{"formula": "Cu₄Pd₂Ca₂P₅", "sg": "I4/mmm", "xc": "r2SCAN", "remark": "metallic, and in good metals electrons carry most of the heat", "K/μ": 2.04, "longitudinal sound velocity [km s⁻¹]": 5.71, "transverse speed of sound [km s⁻¹]": 3.11, "mean sound velocity v_m [km s⁻¹]": 3.47, "Debye temp. [K]": 414, "minimum lattice thermal conductivity [W m⁻¹ K⁻¹]": 1.1}
{"formula": "aluminum monotelluride", "sg": "Fm3̄m", "case": "uniaxially strained by +0.75% along [001]", "xc": "PBEsol", "lowest zone-centre optic mode frequency (negative when imaginary) [1/cm]": 134.1}
{"formula": "Al₃InSbAs₃", "sg": "P3m1", "xc": "MS-B86bl", "CBM effective mass [mₑ]": 0.09}
{"formula": "MnTlIO₆", "sg": "P312", "xc": "r2SCAN", "distance to the convex hull [meV per atom]": 25, "cohesive energy per atom [eV atom⁻¹]": 3.60, "D_calc [g cm⁻³]": 5.78, "ΔH_f (incl. SOC) [eV atom⁻¹]": -0.949}
{"formula": "NaSrAsO4", "sg": "Pnma", "xc": "HSE06", "calculated electronic band gap [eV]": 5.6}
{"formula": "ZnRh₂NiC", "sg": "P4/mmm", "xc": "r2SCAN", "ħω_p [eV]": 2.21, "root-mean-square Fermi velocity [×10⁵ m/s]": 4.40, "λ × ρ_0 [×10⁻¹⁶ Ω m²]": 47.5, "plasma frequency along the direction where it is lowest [eV]": 2.04, "maximum plasma energy ħω_p [eV]": 2.53, "ρ_0λ along the best axis [×10⁻¹⁶ Ω m²]": 42.6}
{"formula": "TiPbSc₂O₆", "sg": "R3", "xc": "PBEsol", "static relative permittivity": 31}
{"formula": "V₅Ba₅O₁₄", "sg": "P3̄m1", "case": "C incorporated on the O sublattice (2-fold site), 1 of 14 replaced", "xc": "r2SCAN", "remark": "doubtful: the average over energy may be far from the value at the Fermi level itself, and can even change the other way", "electronic DOS in a window of about ±0.4 eV centered on the Fermi energy [states/eV per atom]": 0.214, "degree of spin polarisation around E_F [%]": 90.02}
{"formula": "TiNb3Mn8", "sg": "Cm", "xc": "r2SCAN", "d_NN(Mn–Mn) [Å]": 2.38, "shortest Ti–Mn distance [Å]": 2.79, "shortest Nb–Mn distance [Å]": 2.81}
{"formula": "C₈H₁₀N₂", "sg": "P2₁/c", "xc": "r2SCAN+rVV10", "hole mass 6° off the ab-plane normal [mₑ]": 1.1, "hole eff. mass (6° from a) [mₑ]": 1.7, "hole mass along the b-axis [mₑ]": 5.2}
{"formula": "Ti₂Ba₂O₅", "sg": "Pmmm", "xc": "r2SCAN+U", "net magnetization [μ_B/atom]": 0.1}
{"formula": "VCaBaF₇", "sg": "P2₁/c", "xc": "r2SCAN+U", "V_zz(Ba) [×10²¹ V/m²]": 6.95, "asymmetry parameter η of the Ba EFG tensor": 0.37, "magnitude of C_Q(Ba) [MHz]": 39.7, "Ba NQR frequency ν_NQR (highest line) [MHz]": 20.3, "V_zz(Ca) [×10²¹ V/m²]": 2.52, "asymmetry parameter η of the Ca EFG tensor": 0.37}
{"formula": "Hg₂Zn₂Se₂STe", "sg": "Pm", "xc": "PET-OMat-S (machine-learned potential)", "volume per atom [Å3/atom]": 27}
{"formula": "Ag₃PdHf₂", "sg": "P4mm", "xc": "PET-OMAD-S (machine-learned potential)", "lowest zone-centre optic mode frequency (negative when imaginary) [1/cm]": 75.67}
{"formula": "amorphous Zn52Si30W18 oxide", "xc": "r2SCAN+rVV10", "remark": "a learned potential made the glass", "vibrational specific heat (harmonic, T = 100 K) [J g⁻¹ K⁻¹]": 0.209, "vibrational specific heat (harmonic, T = 150 K) [J g⁻¹ K⁻¹]": 0.298, "vibrational specific heat (harmonic, T = 200 K) [J g⁻¹ K⁻¹]": 0.365, "vibrational specific heat (harmonic, T = 250 K) [J g⁻¹ K⁻¹]": 0.417, "vibrational specific heat (harmonic, T = 300 K) [J g⁻¹ K⁻¹]": 0.459, "vibrational specific heat (harmonic, T = 400 K) [J g⁻¹ K⁻¹]": 0.517}
{"formula": "Ir₂TiWO₈", "sg": "Cmm2", "case": "(100) biaxial strain, ε = +0.5%", "xc": "LDA", "volume per atom [Å3/atom]": 11}